{"compound": "Al2MnBeO6", "space_group": "P21/c", "method": "HSE", "total spin moment [μB per formula unit]": 0.00}
{"compound": "MnY2BaHPO2F2", "space_group": "R3m", "method": "r²SCAN", "magnetic moment per formula unit [μB]": 0.00}
{"compound": "AmCs3F8", "space_group": "I4/mmm", "method": "r²SCAN", "total magnetic moment [μB/formula unit]": 4.00}
{"compound": "α-MnAs", "method": "r²SCAN", "magnetic moment [μB per formula unit]": 3.65}
{"compound": "C6H16CoN10O8", "space_group": "P-1", "method": "rVV10", "net moment [μB/formula unit]": 3.00}
{"compound": "Pd3Cu5Co", "space_group": "Imm2", "method": "GGA-PBEsol", "remark": "another spin order may be lower", "magnetic moment [μB per formula unit]": 2.13}
{"compound": "C20H18CoN6O10", "space_group": "P-1", "method": "r²SCAN+rVV10", "total magnetic moment [μB/formula unit]": 3.00}
{"compound": "Pb6UY", "space_group": "P4/mmm", "method": "r²SCAN", "magnetic moment [μB/formula unit]": 0.00}
{"compound": "Zr2Se3S3", "space_group": "Pm", "method": "rev-vdW-DF2", "magnetic moment [μB per formula unit]": 0.00}
{"compound": "IrCoW", "space_group": "Imm2", "method": "r²SCAN", "remark": "another spin order may be lower", "net magnetic moment [μB per formula unit]": 1.36}
{"compound": "V2O5", "space_group": "P42/m", "method": "r²SCAN+U+rVV10", "total moment μ_tot [μB per formula unit]": 0.00}
{"compound": "Li2V3F8", "space_group": "F222", "method": "r²SCAN+rVV10", "total magnetic moment [μB per formula unit]": 0.00}
{"compound": "MnNiCd2O4", "space_group": "P2/c", "method": "r²SCAN+U", "magnetic moment [μB/formula unit]": 0.00}
{"compound": "Al2InP3", "space_group": "Cmc21", "method": "r²SCAN", "total spin moment [μB/formula unit]": 0.00}
{"compound": "NiCoRu2", "space_group": "P2/m", "method": "r²SCAN", "remark": "another spin order may be lower", "net magnetic moment [μB/formula unit]": 2.33}
{"compound": "CaCu5-type LaNi5", "space_group": "P6/mmm", "method": "r²SCAN", "total spin moment [μB/formula unit]": 1.78}
{"compound": "Co6Hf2B", "space_group": "Fm-3m", "method": "LDA", "total spin moment [μB per formula unit]": 0.00}
{"compound": "Gd3Pd7P4", "space_group": "C2/m", "method": "r²SCAN", "remark": "the magnetic order is undecided", "net magnetic moment [μB/formula unit]": 0.00}
{"compound": "Pt2NiFe", "space_group": "P4/mmm", "method": "r²SCAN", "net moment [μB/formula unit]": 5.2}
{"compound": "CaSeO3", "space_group": "Pnma", "method": "GGA-PBE", "magnetic moment [μB/formula unit]": 0.00}
{"compound": "PdNi2Se2", "space_group": "I4/mmm", "method": "r²SCAN", "remark": "the magnetic order is undecided", "magnetic moment [μB per formula unit]": 0.00}
{"compound": "AuLuS2", "space_group": "P21/c", "method": "r²SCAN", "total magnetic moment per formula unit [μB]": 0.00}
{"compound": "2H-AgGaO2", "space_group": "P63/mmc", "method": "HSE", "magnetic moment per formula unit [μB]": 0.00}
{"compound": "Pb2RuTaO6", "space_group": "P4/mmm", "method": "TPSS", "remark": "another spin order may be lower", "net magnetic moment [μB/formula unit]": 1.02}
{"compound": "CoFeB2", "space_group": "I-4m2", "method": "GGA-PBE", "magnetic moment [μB per formula unit]": 1.61}
{"compound": "HfCs2Te3O12", "space_group": "R-3m", "method": "r²SCAN", "magnetic moment per formula unit [μB]": 0.00}
{"compound": "stephanite (Ag5SbS4)", "method": "r²SCAN", "magnetic moment per formula unit [μB]": 0.00}
{"compound": "Pt2SnV2Se10", "space_group": "Cm", "method": "r²SCAN+D3(BJ)", "remark": "another spin order may be lower", "net moment per formula unit [μB]": 2.42}
{"compound": "PtCaO2", "space_group": "P4/mmm", "method": "r²SCAN", "net magnetic moment [μB/formula unit]": 0.00}
{"compound": "CuZr6As2", "space_group": "P-62m", "method": "r²SCAN", "total spin moment per formula unit [μB]": 0.00}
{"compound": "FeAlO5P", "space_group": "C2/m", "method": "r²SCAN", "total moment μ_tot [μB per formula unit]": 0.00}
{"compound": "Ca2Ir2Zn", "space_group": "Immm", "method": "r²SCAN", "net magnetic moment [μB/formula unit]": 0.00}